Calculated properties

With DFT (r2SCAN), we obtain for Si1 Zn2 Zr1 (space group P4/mmm, no. 123) an electrons per atom (filled shells, Zr 4d) of 3.9, a band centre from the Fermi level (filled shells, Zr 4d) of -2.77 eV, an electrons per atom (filled shells, Zn 3d) of 9.9, a band centre from the Fermi level (filled shells, Zn 3d) of -7.86 eV, an electrons per atom (filled shells, Si 3p) of 3.3 and a band centre from the Fermi level (filled shells, Si 3p) of -3.91 eV. With r2SCAN+U+rVV10, we obtain for Cr1 I6 Mg2 (space group C2/m, no. 12) a volume of 34.0 Å³ per atom. With DFT (r2SCAN), we obtain for Pt1 Tm2 (space group Pnma, no. 62) a density of 12.49 g/cm³, an energy above competing phases of -31 meV/atom and a states at Fermi level of 0.81 per eV per atom. Calculations on Lu3Y13O24 (space group C2) with DFT (r2SCAN) yield a computed least direct gap of 4.53 eV.